Simulation summary

formula, symmetry, theory, result
Ir2V5Nb, "P-4m2, #115", DFT (r2SCAN), field gradient Vzz (Nb) 12.3 ×10²¹ V/m²; field gradient's asymmetry (Nb) 0.00; quadrupole coupling size (Nb) 94.9 MHz; highest NQR line (Nb) 15.8 MHz
C18H14O, "P-1, #2", r2SCAN+rVV10, field gradient Vzz (O) -16.7 ×10²¹ V/m²; field gradient's asymmetry (O) 0.07; quadrupole coupling size (O) 10.3 MHz; highest NQR line (O) 3.10 MHz
ordered Ni3Sn0.5Ge0.5, "P-6m2, #187", DFT (r2SCAN), field gradient Vzz (Sn) -1.46 ×10²¹ V/m²; field gradient's asymmetry (Sn) 0.00; field gradient Vzz (Ge) -2.48 ×10²¹ V/m²; field gradient's asymmetry (Ge) 0.00; quadrupole coupling size (Ge) 11.7 MHz; highest NQR line (Ge) 1.96 MHz
Mg2FeIr5Si2, P4/mbm, DFT (r2SCAN), field gradient Vzz (Si) -1.88 ×10²¹ V/m²
Sb2Br9, P-3m1, r2SCAN+rVV10, field gradient Vzz (Sb) -0.14 ×10²¹ V/m²; field gradient's asymmetry (Sb) 0.00; quadrupole coupling size (Sb) 1.89 MHz; highest NQR line (Sb) 0.567 MHz
InMgKCl6, "P-31c, #163", r2SCAN+rVV10, field gradient Vzz (K) -0.82 ×10²¹ V/m²; field gradient's asymmetry (K) 0.00; quadrupole coupling size (K) 1.20 MHz; highest NQR line (K) 0.598 MHz; field gradient Vzz (Mg) 0.022 ×10²¹ V/m²; field gradient's asymmetry (Mg) 0.00
K2MgPu3O12, P-1, r2SCAN+U, field gradient Vzz (K) 0.31 ×10²¹ V/m²; field gradient's asymmetry (K) 0.79; quadrupole coupling size (K) 0.445 MHz; highest NQR line (K) 0.244 MHz; field gradient Vzz (Mg) 0.54 ×10²¹ V/m²; field gradient's asymmetry (Mg) 0.89
TlTmS2O8, "C2/m, #12", DFT (r2SCAN), field gradient Vzz (Tl) -3.32 ×10²¹ V/m²; field gradient's asymmetry (Tl) 0.01; field gradient Vzz (S) -3.05 ×10²¹ V/m²; field gradient's asymmetry (S) 0.11; quadrupole coupling size (S) 5.11 MHz; highest NQR line (S) 2.56 MHz